r²SCAN+SOC gives Hg2Zn2STe2Se (Pm, monoclinic) a unit-cell volume of 222.7 Å³ and a number of formula units Z of 1.